Simulation summary

Compound & Space group & System & Theory & Remark & Result \\
\hline
monoclinic AlSCl$_{7}$ & Pc & - & r²SCAN+rVV10 shifted to the HSE06 gap & - & static index of refraction (electronic only) 1.84; optical dielectric constant 3.38; real part of the complex refractive index at 589 nm 1.90; birefringence in the long-wavelength limit 0.103; birefringence Δn at 589 nm 0.118; Abbe value 18 \\
Ca2ZrTiGe2O10 & P-1 & - & r2SCAN & - & Zr quadrupolar coupling constant C$_{Q}$ (absolute value) 34.3 MHz; Zr NQR frequency ν$_{NQR}$ (highest line) 9.63 MHz; V$_{zz}$(Ti) -10.8 ×10²¹ V/m²; EFG asymmetry parameter η at the Ti site 0.14; Ti quadrupolar coupling constant C$_{Q}$ (absolute value) 64.2 MHz; Ti NQR frequency ν$_{NQR}$ (highest line) 13.7 MHz \\
tetragonal YRhNiB$_{2}$C & I$\bar{4}$m2 & - & LDA & doubtful: it includes the strain energy of another functional's geometry & formation energy from the elements -0.64 eV/atom \\
LiLa2NbO6 & P21/c & - & r2SCAN & - & V$_{zz}$(Li) -0.042 ×10²¹ V/m²; EFG asymmetry parameter η at the Li site 0.39; Li quadrupolar coupling constant C$_{Q}$ (absolute value) 0.041 MHz; Li NQR frequency ν$_{NQR}$ (highest line) 0.021 MHz; V$_{zz}$(La) -11.4 ×10²¹ V/m²; EFG asymmetry parameter η at the La site 0.28 \\
monoclinic Ba$_{2}$P$_{2}$Se$_{6}$ & P2$_{1}$/c & H interstitial & r²SCAN+rVV10 with HSE06 band edges & further charges may be stable & ZPL position for electron capture by a center of charge 0 1.95 eV; Franck-Condon shift d$_{FC}$ for capture of an electron by a center of charge 0 1.58 eV \\
PdSbO4 & Pnc2 & - & r2SCAN & - & 4d-projected local density of states at the Fermi level per eV per palladium atom 0.66; 5s-projected local density of states at the Fermi level per eV per antimony atom 0.012; 5p-projected local density of states at the Fermi level per eV per antimony atom 0.029; 2p-projected local density of states at the Fermi level per eV per oxygen atom 0.15 \\
orthorhombic BaSr$_{2}$O$_{3}$ & Immm & Sr vacancy, Δμ at the growth limit of lowest defect ΔH$_{f}$ & r²SCAN with HSE06 band edges & further charges may be stable & defect formation energy ΔH$_{D}$,q (q = -1, E$_{F}$ = E$_{V}$) 3.38 eV; defect formation energy ΔH$_{D}$,q (q = -2, E$_{F}$ = E$_{V}$) 4.26 eV \\
monoclinic Rb$_{3}$KCu$_{2}$As$_{2}$ & Pm & lattice fixed to that of Rb$_{3}$KCu$_{2}$P$_{2}$ & HSE06 & doubtful & hole conductivity effective mass (directional harmonic mean) 1.931 m_e \\